Computed values

With HSE06+D3, we obtain for ZrSe$_{2}$Br$_{2}$ (No. 12) ((001) biaxial strain, ε = -3.6%) a d$_{max}$ from Zr to its first coordination shell of 2.781 Å.